* SrAu2SnSe4 (space group I222): r2SCAN and r2SCAN+rVV10 maximum Pockels coefficient r_max 2.89 pm/V, largest product of the cubed refractive index and the Pockels coefficient 51.9 pm/V, maximum electro-optic figure of merit n³r/ε (ε along the field) 3.98 pm/V
* SrSiP2 (space group No. 122): r2SCAN maximum Pockels coefficient r_max 3.03 pm/V, largest product of the cubed refractive index and the Pockels coefficient 80.8 pm/V, maximum electro-optic figure of merit n³r/ε (ε along the field) 4.47 pm/V
* Sr2Sn3O8 (space group P63mc): r2SCAN maximum Pockels coefficient r_max 1.88 pm/V, largest product of the cubed refractive index and the Pockels coefficient 9.81 pm/V, maximum electro-optic figure of merit n³r/ε (ε along the field) 1.34 pm/V
* ZnS (space group No. 186): r2SCAN maximum Pockels coefficient r_max 2.08 pm/V, largest product of the cubed refractive index and the Pockels coefficient 26.3 pm/V, maximum electro-optic figure of merit n³r/ε (ε along the field) 3.08 pm/V
* Zn3WN4 (space group No. 121): r2SCAN maximum Pockels coefficient r_max 3.21 pm/V, largest product of the cubed refractive index and the Pockels coefficient 52.8 pm/V, maximum electro-optic figure of merit n³r/ε (ε along the field) 4.18 pm/V
* Rb4CdV5O15Cl (space group P4): r2SCAN maximum Pockels coefficient r_max 4.54 pm/V, largest product of the cubed refractive index and the Pockels coefficient 26.1 pm/V, maximum electro-optic figure of merit n³r/ε (ε along the field) 2.88 pm/V
* chalcopyrite AgInS2 (space group No. 122): r2SCAN maximum Pockels coefficient r_max 4.04 pm/V, largest product of the cubed refractive index and the Pockels coefficient 69.0 pm/V, maximum electro-optic figure of merit n³r/ε (ε along the field) 7.12 pm/V
* Ba3ZnTiWO9 (space group No. 186): r2SCAN maximum Pockels coefficient r_max 1.94 pm/V, largest product of the cubed refractive index and the Pockels coefficient 18.1 pm/V, maximum electro-optic figure of merit n³r/ε (ε along the field) 0.63 pm/V
* ZnGaON (space group No. 29): r2SCAN maximum Pockels coefficient r_max 1.11 pm/V, largest product of the cubed refractive index and the Pockels coefficient 12.2 pm/V, maximum electro-optic figure of merit n³r/ε (ε along the field) 1.15 pm/V
* Ba2YScO5 (space group Cmc21): r2SCAN maximum Pockels coefficient r_max 1.93 pm/V, largest product of the cubed refractive index and the Pockels coefficient 15.5 pm/V, maximum electro-optic figure of merit n³r/ε (ε along the field) 0.91 pm/V
* YIn(AsO4)2 (space group No. 119): r2SCAN maximum Pockels coefficient r_max 0.34 pm/V, largest product of the cubed refractive index and the Pockels coefficient 2.24 pm/V, maximum electro-optic figure of merit n³r/ε (ε along the field) 0.23 pm/V
* ordered Mg0.25Hg0.25Zn0.5S (space group No. 121): r2SCAN maximum Pockels coefficient r_max 4.48 pm/V, largest product of the cubed refractive index and the Pockels coefficient 58.0 pm/V, maximum electro-optic figure of merit n³r/ε (ε along the field) 5.86 pm/V
* B2CS (space group No. 122): r2SCAN maximum Pockels coefficient r_max 0.22 pm/V, largest product of the cubed refractive index and the Pockels coefficient 4.61 pm/V, maximum electro-optic figure of merit n³r/ε (ε along the field) 0.56 pm/V
* Ca4BiPO (space group I4mm): r2SCAN maximum Pockels coefficient r_max 1.64 pm/V, largest product of the cubed refractive index and the Pockels coefficient 34.8 pm/V, maximum electro-optic figure of merit n³r/ε (ε along the field) 2.43 pm/V
* monoclinic Ga2S3 (space group No. 9): r2SCAN maximum Pockels coefficient r_max 4.32 pm/V, largest product of the cubed refractive index and the Pockels coefficient 56.2 pm/V, maximum electro-optic figure of merit n³r/ε (ε along the field) 5.02 pm/V